In experiments on Sb2Te3 (R-3m), the heat capacity is 128.8 J/(mol K) (298 K). Calculations on rhombohedral Sb2Te3 (space group R-3m) with r2SCAN+rVV10 yield a heat capacity Cv at 50 K of 75.0 J/(mol K), a heat capacity Cv at 100 K of 108.0 J/(mol K), a heat capacity Cv at 200 K of 120.0 J/(mol K), a heat capacity Cv at 298 K of 122.5 J/(mol K), a heat capacity Cv at 600 K of 124.0 J/(mol K) and a heat capacity Cv at 1000 K of 124.5 J/(mol K). With r2SCAN+rVV10, we obtain for Cu4HfTe4 (space group I-42m) a heat capacity Cv at 50 K of 97.2 J/(mol K), a heat capacity Cv at 100 K of 170.1 J/(mol K), a heat capacity Cv at 200 K of 207.9 J/(mol K), a heat capacity Cv at 298 K of 216.9 J/(mol K), a heat capacity Cv at 600 K of 222.3 J/(mol K) and a heat capacity Cv at 1000 K of 224.1 J/(mol K).